First-principles data

TaNiAl2 [I4/mmm, tetragonal]
functional: PET-OMAD-S (machine-learned potential)
remark: doubtful: it relaxed to a cell whose proportions differ from the given one's by over 8%
cell volume: 117.3 Å³
number of formula units Z: 2
volume per atom: 14.67 Å³

MoRu3Ga2 [P-3m1, trigonal]
functional: r2SCAN
cell volume (Z = 1): 83.70 Å³